We ran r2SCAN+rVV10 shifted to the HSE06 gap on monoclinic TbUSe4 in No. 12 and found that its refractive index at 589 nm in a direction 3° from the a axis is 2.96, its principal refractive index at 589 nm (3° from b) is 3.50 and its refractive index at 589 nm for light polarized nearly perpendicular to the ab plane is 3.73. When the (11-20) face of rhombohedral SrCa8Pd6 in No. 148 (t_film = 8.6 Å) is calculated with PBEsol, the surface energy γ is 0.79 J m⁻². When orthorhombic Y7SbP5 in No. 63 is calculated with r2SCAN+rVV10, the phosphorus 3p band centre (filled states only, Fermi level at zero) is -3.00 eV. We ran r2SCAN+U+rVV10 on triclinic RbTiBr3 in No. 2 and found that its mean Rb on-site force constant is 15 N/m, its mean Ti on-site force constant is 118 N/m and its mean Br on-site force constant is 59 N/m. When MgFe3Cr8O16 in P-4m2 (at 600 K) is calculated with r2SCAN+U, the cubic force at classical thermal amplitudes (% of harmonic) is 21, the four-phonon share of heat-carrying phonon scattering in per cent is 12 and the coherence contribution to lattice thermal conductivity in percent is 9. We ran r²SCAN on monoclinic Mg8Ni2Rh in No. 12 and found that its stiffness matrix element C44 is 38.4 GPa, its stiffness matrix element C55 is 9.2 GPa, its stiffness matrix element C66 is 48.9 GPa, its stiffness matrix element C15 is -13.4 GPa, its stiffness matrix element C25 is 8.8 GPa and its stiffness matrix element C35 is 2.2 GPa. When orthorhombic PHF4 in No. 19 is calculated with HSE06, the computed minimum direct energy gap is 9.81 eV. We ran r²SCAN on tetragonal ZnGa2SiAs4 in No. 121 and found that its refractive index for light polarized perpendicular to the c axis is 3.357 and its refractive index for light polarized along the c axis is 3.375.